Simulation summary

FeNi4Cu2 [C2/m] by r2SCAN meta-GGA → volume of the conventional unit cell 153.3 Å³, number of atoms in the cell 14, volume per atom 10.95 Å³
Zr3RhZn3Ge2 [P-62m] by r2SCAN meta-GGA → cell volume V (Z = 1) 153.3 Å³
ZnO [Pm-3n] by rigid-ion Morse (force field) → unit cell volume (12 atoms) 171.9 Å³
W2Al3Ge [Amm2] by PET-OMAD-S (machine-learned potential) → volume of the conventional unit cell 179.4 Å³, number of formula units Z 2, volume per atom 14.95 Å³
Na3OI [Pnma] by r2SCAN meta-GGA → unit-cell volume 462.2 Å³, number of formula units Z 4
Al2PBr3 [P2_1/m] by r²SCAN+rVV10 → unit-cell volume 352.4 Å³, number of formula units Z 2
MgY2Zn [P4/mmm] by vdW-DF2 → unit cell volume 104.2 Å³, number of formula units Z 1, volume per atom 26.04 Å³
Eu2Zn3Ge [Pmc2_1] by PBE+U → unit-cell volume 276.2 Å³, number of formula units Z 2
Ca2ZrPbO6 [P4/mmm] by DFT-LDA → volume of the unit cell 139.9 Å³, number of atoms in the cell 10, volume per atom 13.99 Å³
chalcopyrite ZnSnAs2 [I-42d] by r2SCAN meta-GGA → unit cell volume (16 atoms) 404.6 Å³
NaOH [P6_3/m] by DFT (PBE) → cell volume V 268.9 Å³, number of atoms in the cell 18
LiGa2F7 [C222] by r2SCAN meta-GGA → unit cell volume (40 atoms) 483.2 Å³, volume per atom 12.08 Å³
Rb3ReH8 [I-42m] by r2SCAN meta-GGA → cell volume V 355.2 Å³, number of atoms in the cell 24
Hf17Te18 [P4mm] by r²SCAN+D3 → unit-cell volume (Z = 1) 892.5 Å³
Cs2TaNiTe4 [C2/c] by r²SCAN+rVV10 → volume of the unit cell 1226 Å³, number of atoms in the cell 32, volume per atom 38.32 Å³
antifluorite Mg2Sn [Fm-3m] by r2SCAN meta-GGA → conventional cell volume (12 atoms) 308.9 Å³